Pt2FeW (space group Pmmm) by DFT-r2SCAN → atomic volume 14.6 Å³ per atom
GaInSb2Se2Te4 (space group Pm) by r2SCAN+D3(BJ) → atomic volume 29.0 Å³ per atom
Cd3In (space group Pm-3m) by SevenNet-l3i5 (machine-learned potential) → atomic volume 24.2 Å³ per atom
HfGeN2O (space group Cc), under biaxial strain of -0.5% in the (001) plane by DFT-PBEsol → atomic volume 16.9 Å³ per atom
HfTe (space group Pnma) by PET-OMat-S (machine-learned potential) → atomic volume 24.0 Å³ per atom
HgMgSi2P4 (space group I-4) by DFT-r2SCAN → atomic volume 21.0 Å³ per atom
Sn2Pb2STe3 (space group P4/mmm) by PET-OMAD-S (machine-learned potential) → atomic volume 30.5 Å³ per atom
MgHgZn2S3Se (space group Cm) by DFT-PBEsol → atomic volume 22.3 Å³ per atom